Pd3Ga2Al8 (space group Cmmm) | r²SCAN | convex hull distance ΔE<sub>hull</sub>: 88 meV/atom | energy of cohesion: 3.99 eV/atom | density of states at the Fermi level: 0.20 per eV per atom | bare Sommerfeld coefficient: 6.2 mJ/(mol K²) | density: 5.14 g cm⁻³
Ba8Pt3Au2 (space group C2/m) | r²SCAN | convex hull distance ΔE<sub>hull</sub>: 37 meV/atom | energy of cohesion: 3.80 eV/atom | density of states at the Fermi level: 0.51 per eV per atom | bare Sommerfeld coefficient: 15.7 mJ/(mol K²) | density: 6.19 g cm⁻³ | heat of formation with spin-orbit effects included: -0.667 eV/atom
V<sub>6</sub>W<sub>5</sub>Al (space group Cmmm) | r²SCAN | convex hull distance ΔE<sub>hull</sub>: 50 meV/atom | energy of cohesion: 6.06 eV/atom | density of states at the Fermi level: 0.94 per eV per atom | bare Sommerfeld coefficient: 26.5 mJ/(mol K²) | density: 12.02 g cm⁻³ | heat of formation with spin-orbit effects included: -0.096 eV/atom
Mn<sub>2</sub>Pd<sub>9</sub>Ga (space group P4/mmm) | r²SCAN | convex hull distance ΔE<sub>hull</sub>: 19 meV/atom | energy of cohesion: 4.24 eV/atom | density of states at the Fermi level: 0.77 per eV per atom | bare Sommerfeld coefficient: 22.0 mJ/(mol K²) | density: 10.66 g cm⁻³
ZrTiGa (space group P6<sub>3</sub>/mmc) | r²SCAN | convex hull distance ΔE<sub>hull</sub>: 70 meV/atom | energy of cohesion: 4.87 eV/atom | density of states at the Fermi level: 0.85 per eV per atom | bare Sommerfeld coefficient: 6.03 mJ/(mol K²) | density: 6.44 g cm⁻³
Mg<sub>2</sub>PdSn (space group P6<sub>3</sub>/mmc) | r²SCAN | convex hull distance ΔE<sub>hull</sub>: 33 meV/atom | energy of cohesion: 3.15 eV/atom | density of states at the Fermi level: 0.21 per eV per atom | bare Sommerfeld coefficient: 2.00 mJ/(mol K²) | density: 5.77 g cm⁻³ | heat of formation with spin-orbit effects included: -0.450 eV/atom
La2YbPdPt2Sn3 (space group Amm2) | r²SCAN | convex hull distance ΔE<sub>hull</sub>: 5 meV/atom | energy of cohesion: 4.98 eV/atom | density of states at the Fermi level: 0.69 per eV per atom | bare Sommerfeld coefficient: 14.58 mJ/(mol K²) | density: 10.37 g cm⁻³ | heat of formation with spin-orbit effects included: -1.062 eV/atom
Ba<sub>2</sub>Sr<sub>4</sub>Ca<sub>5</sub> (space group C2/m) | r²SCAN | convex hull distance ΔE<sub>hull</sub>: 68 meV/atom | energy of cohesion: 1.91 eV/atom | density of states at the Fermi level: 0.89 per eV per atom | bare Sommerfeld coefficient: 23.2 mJ/(mol K²) | density: 2.32 g cm⁻³
Ti<sub>3</sub>IrO (space group Cmcm) | r²SCAN | convex hull distance ΔE<sub>hull</sub>: 0.0 meV/atom | energy of cohesion: 6.40 eV/atom | density of states at the Fermi level: 0.66 per eV per atom | bare Sommerfeld coefficient: 7.85 mJ/(mol K²) | density: 8.71 g cm⁻³ | heat of formation with spin-orbit effects included: -1.601 eV/atom
V6RhAu (space group Pm-3) | r²SCAN | convex hull distance ΔE<sub>hull</sub>: 24 meV/atom | energy of cohesion: 4.83 eV/atom | density of states at the Fermi level: 1.05 per eV per atom | bare Sommerfeld coefficient: 19.76 mJ/(mol K²) | density: 9.06 g cm⁻³ | heat of formation with spin-orbit effects included: -0.239 eV/atom
Ti<sub>2</sub>Fe<sub>2</sub>Ir<sub>2</sub>ZnAl (space group P-4m2) | r²SCAN | convex hull distance ΔE<sub>hull</sub>: 79 meV/atom | energy of cohesion: 5.33 eV/atom | density of states at the Fermi level: 0.25 per eV per atom | bare Sommerfeld coefficient: 4.72 mJ/(mol K²) | density: 10.59 g cm⁻³ | heat of formation with spin-orbit effects included: -0.576 eV/atom
Sr<sub>2</sub>CaAu<sub>2</sub> (space group P4/mbm) | r²SCAN | convex hull distance ΔE<sub>hull</sub>: 16 meV/atom | energy of cohesion: 3.20 eV/atom | density of states at the Fermi level: 0.70 per eV per atom | bare Sommerfeld coefficient: 8.25 mJ/(mol K²) | density: 6.61 g cm⁻³ | heat of formation with spin-orbit effects included: -0.704 eV/atom
Ca<sub>4</sub>Cu<sub>3</sub>Am<sub>2</sub>O<sub>8</sub>Cl<sub>4</sub> (space group I4/mmm) | r2SCAN+U+rVV10 | convex hull distance ΔE<sub>hull</sub>: 36 meV/atom | density of states at the Fermi level: 0.21 per eV per atom | bare Sommerfeld coefficient: 10.7 mJ/(mol K²) | density: 5.90 g cm⁻³ | heat of formation with spin-orbit effects included: -2.493 eV/atom
LuZrSb (space group I4/mmm) | r²SCAN | convex hull distance ΔE<sub>hull</sub>: 12 meV/atom | energy of cohesion: 5.03 eV/atom | density of states at the Fermi level: 0.89 per eV per atom | bare Sommerfeld coefficient: 6.30 mJ/(mol K²) | density: 8.81 g cm⁻³ | heat of formation with spin-orbit effects included: -0.838 eV/atom
Ag2AuTe5 (space group #12) | r2SCAN+rVV10 | convex hull distance ΔE<sub>hull</sub>: 68 meV/atom | energy of cohesion: 2.84 eV/atom | density of states at the Fermi level: 0.27 per eV per atom | bare Sommerfeld coefficient: 5.20 mJ/(mol K²) | density: 8.23 g cm⁻³ | heat of formation with spin-orbit effects included: 0.002 eV/atom
BaSrGa (space group C2/m) | r²SCAN | convex hull distance ΔE<sub>hull</sub>: 37 meV/atom | energy of cohesion: 2.54 eV/atom | density of states at the Fermi level: 0.70 per eV per atom | bare Sommerfeld coefficient: 4.95 mJ/(mol K²) | density: 4.03 g cm⁻³